First-principles data

monoclinic cesium lanthanum sulfate(10$\bar{1}$) surface (P2$_{1}$/c), Cs (out of CsLaO) termination above O, O, O, S, LaO (out of CsLaO) and 2 O / r2SCAN / position of filled surface states above the valence band edge 0.15 eV / lowest empty surface level below the bottom of the conduction band 0.20 eV / scalar surface stress ½ Tr f (positive if tensile) 0.3 N/m
YAsP4 (P21/m), (100) surface, ending in Y over As / r2SCAN / position of filled surface states above the valence band edge 0.33 eV / scalar surface stress ½ Tr f (positive if tensile) -1.4 N/m